Calculations on TlSb4F13 (I-4) with r²SCAN yield a mean on site force constant (Tl) of 29 N/m, a mean on site force constant (Sb) of 323 N/m and a mean on site force constant (F) of 108 N/m.
Calculations on LaTi4S8 (R-3m) with HSE yield a calculated band gap of 0.00 eV.
Calculations on Cu2O2F (C2/c) with r²SCAN yield an electrons per atom (filled shells, Cu 3d) of 9.1, a band centre from the Fermi level (filled shells, Cu 3d) of -3.03 eV, an electrons per atom (filled shells, O 2p) of 5.0, a band centre from the Fermi level (filled shells, O 2p) of -3.96 eV, an electrons per atom (filled shells, F 2p) of 5.6 and a band centre from the Fermi level (filled shells, F 2p) of -5.24 eV.
Calculations on YRu2GeP (I4mm) with GGA-PBEsol yield a volume of 16.3 Å³ per atom.